Calculated properties

DFT-PBE gives chalcopyrite AgInS₂ (I4̄2d) a formation energy of -0.44 eV atom⁻¹. DFT (r2SCAN) gives Y2NbIr4Ga3 (P-4m2) (remark: metallic, and in good metals electrons carry most of the heat) a bulk/shear modulus ratio of 4.78, a speed of sound (longitudinal) of 4.16 km s⁻¹, a transverse speed of sound of 1.68 km s⁻¹, an average sound velocity of 1.91 km s⁻¹, a Debye temperature (ΘD) of 215 K and a lower limit of lattice thermal conductivity of 0.60 W/mK. hybrid DFT (HSE06) gives a zirconium–strontium defect pair (Zr_Hf–Sr_Hf) in HfO₂ (Pca2₁) a metastable (0/-) CTL above the VBM of 1.32 eV, a metastable (0/-) CTL below the CBM of 4.76 eV, a metastable (-/2-) CTL above the VBM of 1.07 eV and a metastable (-/2-) CTL below the CBM of 5.01 eV. r2SCAN+rVV10 shifted to the HSE06 gap gives Na₂CrSbTe₄ (P2/m) a long-wavelength refractive index of 3.76, an optical permittivity ε_opt of 14.1, a refractive index at 589 nm of 4.69, an optical birefringence (λ → ∞) of 0.735, an optical anisotropy Δn (589 nm) of 1.465 and a threshold energy for direct absorption of 1 per micrometer of 0.61 eV. the Bethe-Salpeter equation (on r2SCAN's bands) predicts that Nd₃AlSe₆ (Cmc2₁) has a Bethe-Salpeter binding energy Eb of the first singlet exciton of 0.179 eV, a singlet–triplet exchange splitting of the lowest exciton of 13.0 meV and a splitting between the lowest singlet and the first non-dark singlet of 13 meV. DFT (r2SCAN) predicts that BaInSn₃ (Cmcm) has an elastic modulus c11 of 57.9 GPa, an elastic modulus c12 of 21.9 GPa, an elastic modulus c13 of 50.2 GPa, an elastic modulus c22 of 75.2 GPa, an elastic modulus c23 of 23.3 GPa and an elastic modulus c33 of 55.3 GPa. r2SCAN+rVV10 gives ordered RuI₂.₅Br₀.₅ (Amm2) a resistivity × MFP, worst axis of 719 ×10⁻¹⁶ Ω m². PBEsol+DMFT predicts that Rh₃As₂ (P4̄m2) has a computed energy gap of 0.00 eV. r2SCAN+rVV10 predicts that CaLaAgTe3 (P21/m) has a principal component of the electric field gradient at the silver site of 1.69 ×10²¹ V/m², a quadrupole asymmetry parameter for silver of 0.53, a principal component of the electric field gradient at the calcium site of -1.39 ×10²¹ V/m², a quadrupole asymmetry parameter for calcium of 0.32, a magnitude of e²qQ/h at the Ca site of 1.37 MHz and a max. NQR freq. (Ca) of 0.290 MHz. HSE06+D3 predicts that LuHAt2 (P63/mmc) (at 2 GPa) has a min. optical phonon freq. at Γ (imag. as negative) of 16.45 cm^-1. r2SCAN with spin–orbit coupling gives hole transport in ScAl₂F₉ (P3̄m1) a (S²σ/τ)_max at room temperature of 37 ×10¹⁰ W/(m K² s), a (S²σ/τ)_max at T = 600 K of 50 ×10¹⁰ W/(m K² s) and a (S²σ/τ)_max at T = 900 K of 56 ×10¹⁰ W/(m K² s). AM05 predicts that Mg₂C₃ (Pnnm) has an average volume per atom of 12.5 Å³ per atom. hybrid DFT (HSE06) gives InAl2N3 (I-4m2) (-1.5% uniaxial strain along [110]) a computed smallest direct gap of 2.914 eV. DFT (r2SCAN) predicts that LiBa₃Ta₂O₅(BO₃)₂F (Amm2) has a computed energy gap of 3.50 eV. r2SCAN with spin–orbit coupling predicts that FrVBr₃ (P6₃/mmc) has a MAE per unit volume of -0.091 MJ/m³ and a magnetic anisotropy energy (MAE) of -0.090 meV per magnetic atom. DFT (r2SCAN) gives GaAlTe3 (Cc) a bulk elastic modulus of 27 GPa.